Calculated properties

Crystal; Symmetry; System; Functional; Harmonic mean of the directional hole effective masses [m₀]; Total energy per atom referenced to zero strain [meV atom⁻¹]; Average of the two in-plane principal stresses (tension taken as positive) [GPa]
Mg3Y2As4; P-43m; +1.5% biaxial strain in the (001) plane; LDA; 0.440; 3.436; 1.299